Simulation summary

With r²SCAN+rVV10 shifted to the HSE06 gap, we obtain for C15H17NO5S2 [No. 4] a photon energy at which the direct absorption coefficient reaches 1 μm⁻¹ of 3.21 eV, a calculated absorption onset relative to the band gap of 0.02 eV, a photon energy at which the direct absorption coefficient reaches 10 μm⁻¹ of 3.81 eV, an absorption coefficient at 589 nm from direct transitions of 0.00 per μm and an ideal solar cell efficiency for a 0.5 μm thick absorber with direct absorption only of 2.5 %.

Calculations on LiCmCl4 [No. 88] with r²SCAN shifted to the HSE06 gap yield a photon energy at which the direct absorption coefficient reaches 1 μm⁻¹ of 5.93 eV, a calculated absorption onset relative to the band gap of 0.16 eV, a photon energy at which the direct absorption coefficient reaches 10 μm⁻¹ of 6.04 eV, an absorption coefficient at 589 nm from direct transitions of 0.00 per μm and an ideal solar cell efficiency for a 0.5 μm thick absorber with direct absorption only of 0.0 %.

With r²SCAN+rVV10 shifted to the HSE06 gap, we obtain for Ga(NH3)3F3 [No. 14] a photon energy at which the direct absorption coefficient reaches 1 μm⁻¹ of 7.79 eV, a calculated absorption onset relative to the band gap of 0.77 eV, a photon energy at which the direct absorption coefficient reaches 10 μm⁻¹ of 8.54 eV, an absorption coefficient at 589 nm from direct transitions of 0.00 per μm and an ideal solar cell efficiency for a 0.5 μm thick absorber with direct absorption only of 0.0 %.

With r²SCAN shifted to the HSE06 gap, we obtain for Cs2Pd(NO2)2Cl2 [No. 2] a photon energy at which the direct absorption coefficient reaches 1 μm⁻¹ of 4.18 eV, a calculated absorption onset relative to the band gap of 0.17 eV, a photon energy at which the direct absorption coefficient reaches 10 μm⁻¹ of 4.27 eV, an absorption coefficient at 589 nm from direct transitions of 0.00 per μm and an ideal solar cell efficiency for a 0.5 μm thick absorber with direct absorption only of 0.0 %.